Simulation summary

Within DFT-r2SCAN, SnHfO4 in P21/m is found to have a lowest optical phonon at the zone centre (negative if imaginary) of 75.96 cm⁻¹, a mean linear thermal expansion coefficient at 300 K of 8.549 10⁻⁶/K, a mean Grüneisen parameter at 300 K of 1.540, a heat capacity at constant pressure at 300 K of 113.34 J/(mol K) and an entropy at 298.15 K of 114.24 J/(mol K).